Task: estimate the r2SCAN result for CsLaO2 (space group #194).
Answer: electron effective mass 0.57 m_e

Q: What does PBEsol give for silver zinc iodide (Ag2ZnI4) (space group #111)?
A: The electron effective mass is 0.22 m_e.

Task: estimate the r2SCAN result for Ga5NP4 (space group I-4).
Answer: electron effective mass 0.13 m_e

Q: What does rMS-RPBEl give for LiHfRhPb (space group F-43m) (remark: doubtful)?
A: The electron effective mass is 2.25 m_e.

Q: What does r2SCAN give for Sr7Sn(BO3)6 (space group R-3)?
A: The electron effective mass is 0.67 m_e.

Task: estimate the r2SCAN result for Li3PrAs2 (space group P-3m1).
Answer: electron effective mass 0.30 m_e

Task: estimate the MS0 result for LaMnNbO6 (space group P312) (remark: doubtful).
Answer: electron effective mass 4.17 m_e

Q: What does r²SCAN+rVV10 give for Na2PtBr4 (space group I4/mmm)?
A: The electron effective mass is 0.65 m_e.

Task: estimate the r2SCAN result for K4RuO4 (space group #12) (remark: doubtful).
Answer: electron effective mass 4.17 m_e

Task: estimate the PBEsol result for sodium hexafluoroplatinate(IV) (Na2PtF6) (space group #164) (remark: doubtful).
Answer: electron effective mass 1.73 m_e

Q: What does r²SCAN+SOC give for Zn3SiGe2P6 (space group #5)?
A: The electron effective mass is 0.19 m_e.

Task: estimate the r²SCAN+rVV10 result for C12H8CdN8S2 (space group #2).
Answer: electron effective mass 5.60 m_e